DFT results

1. SrZrO3 (space group Cmcm), holes: r2SCAN+SOC maximum PF/τ at 300 K 18 ×10¹⁰ W/(m K² s), maximum PF/τ at 600 K 40 ×10¹⁰ W/(m K² s)